Formula  Symmetry  System  Method  Remark  Result
cubic Fr2 I6 In1 Lu1  Fm$\bar{3}$m, No. 225  -  r²SCAN+rVV10  -  enthalpy of formation -1.41 eV atom⁻¹
Pd7AuSb2  I4/mmm  -  r²SCAN  -  electric field gradient V$_{zz}$ at Sb -8.90 ×10²¹ V/m²; η of the EFG at Sb 0.00; magnitude of e²qQ/h at the Sb site 117 MHz; highest zero-field quadrupole resonance frequency of the Sb nuclei 35.1 MHz
orthorhombic Ce1 S3  Cmcm, No. 63  -  r²SCAN+rVV10  -  electron band mass 16.00 m₀
triclinic Mg6 Ni1  P$\bar{1}$, No. 2  (21$\bar{1}$) facet, nonmagnetic calculation  r²SCAN  -  work function φ 3.82 eV
corundum-type Ti2O3  R-3c  -  vdW-DF-cx  -  second-order elastic constant C$_{33}$ 322 GPa; second-order elastic constant C$_{44}$ 97.1 GPa; second-order elastic constant C$_{66}$ 87.1 GPa
orthorhombic S1 Sc2  Pnma, No. 62  -  r²SCAN  -  magnetic moment per atom 0.14 μ_B/atom
monoclinic ordered Cs$_{1.5}$Rb$_{0.5}$AuAs  Pm, No. 6  -  PBEsol+D3(BJ)  -  calculated VBM–CBM gap 0.70 eV
orthorhombic Ce1 Si5  Immm, No. 71  -  r²SCAN  -  C11 170 GPa; C12 68.2 GPa; C13 41.7 GPa; C22 213 GPa; C23 44.9 GPa; C33 127 GPa
monoclinic K3 Pu2 S6 Ti1  C2/m, No. 12  -  r²SCAN  -  ⟨V$_{Bader}$⟩(K) 21.1 Å³; ⟨V$_{Bader}$⟩(Pu) 20.7 Å³; ⟨V$_{Bader}$⟩(Ti) 10.7 Å³; ⟨V$_{Bader}$⟩(S) 31.4 Å³
monoclinic Al3 Am1 La1 O7  P2$_1$, No. 4  -  r²SCAN  -  m*$_{DOS}$ (electrons) 0.38 m₀; effective DOS N$_c$ (T = 300 K) 5.9e+18 cm^-3; energy separation to the next conduction band of the same spin 0.94 eV; energy of the opposite-spin conduction band minimum above the CBM 0.20 eV; effective mass of a hole (m*$_h$) 41 m₀; hole DOS effective mass 17 m₀
K2PbNiF6  Pmmn  -  r²SCAN+U  -  magnetic moment per atom 0.00 μ_B/atom
monoclinic Ca2 Ir3 O8  C2/m, No. 12  -  r²SCAN  -  electron m* (∥ b) 1.8 m₀; effective mass of electrons at an angle of 4° to the crystallographic c axis 3.4 m₀; m$_e$* (4° from a*) 17 m₀
orthorhombic O6 Pb3 U1  Pnma, No. 62  -  r²SCAN  -  ⟨V$_{Bader}$⟩(Pb) 24.6 Å³; ⟨V$_{Bader}$⟩(U) 14.3 Å³; ⟨V$_{Bader}$⟩(O) 14.7 Å³
trigonal Ag1 F6 Ti1 Tl1  P3, No. 143  -  r²SCAN  -  ⟨V$_{Bader}$⟩(Tl) 28.3 Å³; ⟨V$_{Bader}$⟩(Ag) 21.6 Å³; ⟨V$_{Bader}$⟩(Ti) 6.5 Å³; ⟨V$_{Bader}$⟩(F) 14.9 Å³
rhombohedral Al1 Ba2 Pt1  R3m, No. 160  -  r²SCAN+rVV10  doubtful: it includes the strain energy of another functional's geometry  enthalpy of formation -0.63 eV atom⁻¹
Sc5Mg4Al  P4/mmm  -  r²SCAN  -  (ρλ)_max (worst transport axis) 23.9 ×10⁻¹⁶ Ω m²; spin polarisation of the current 3 %
trigonal B2 Be2 Ca1 F1 K1 O6  P$\bar{3}$1c, No. 163  -  r²SCAN  -  magnitude of e²qQ/h at the O site 4.00 MHz; highest zero-field quadrupole resonance frequency of the O nuclei 1.07 MHz; electric field gradient V$_{zz}$ at F 9.40 ×10²¹ V/m²; η of the EFG at F 0.00
orthorhombic CsOCN (cesium cyanate)  Ima2, No. 46  -  HSE06  -  calculated smallest valence-to-conduction band separation at the same k-point 5.99 eV; calculated band gap including spin-orbit coupling 5.96 eV
rhombohedral B1 O3 P1  R3, No. 146  -  r²SCAN  -  ρ 2.75 g cm⁻³; energy above the lowest-energy combination of other phases 166 meV/atom; cohesive energy 5.75 eV atom⁻¹
orthorhombic Mo1 O6 Te1 Zn1  P2$_1$2$_1$2, No. 18  -  r²SCAN and r²SCAN+rVV10  -  high-frequency dielectric constant 4.62; ionic permittivity 11.2; refr. index 2.15; birefringence Δn 0.284; reflectance R (hν < E$_g$) 0.133; electronic polarizability 15.1 Å³ per formula unit
orthorhombic Ce1 Rh2 Si1  Cmcm, No. 63  -  r²SCAN  -  (ρλ)_max (worst transport axis) 28.3 ×10⁻¹⁶ Ω m²; spin polarisation of the current -38 %
tetragonal Ga2 Hf1 Pt9  P4/mmm, No. 123  -  r²SCAN  -  η of the EFG at Hf 0.00; electric field gradient V$_{zz}$ at Ga 0.15 ×10²¹ V/m²; η of the EFG at Ga 0.00
amorphous 49Al$_2$O$_3$–30P$_2$O$_5$–21B$_2$O$_3$ (mol%)  -  -  r²SCAN+rVV10  a learned potential made the glass  average Z*(Al) 2.80 e; average Z*(B) 2.20 e; average Z*(O) -1.60 e; average Z*(P) 3.49 e
Ac2TeS2  P-3m1  -  r²SCAN+rVV10  -  m*$_{DOS}$ (electrons) 0.99 m₀; effective DOS N$_c$ (T = 300 K) 2.5e+19 cm^-3; E$_{CB2}$ − E$_{CB1}$ 1.09 eV; effective mass of a hole (m*$_h$) 0.78 m₀; hole DOS effective mass 0.75 m₀; effective density of states in the valence band at 300 K 1.6e+19 cm^-3